[r2SCAN+U+rVV10] CrBr3 in R-3, (10-17) surface, ending in Br over Br, Br, Cr, Br and Cr, from the bulk band edges: surface electron affinity χ = 5.3 eV
[r2SCAN+rVV10] I-42d AgInS2(103) on R-3m NaN3(01-12): work of interfacial separation = 0.43 J/m^2, smallest cross-interface atomic separation = 2.29 angstrom, potential step due to the interface dipole = 2.11 eV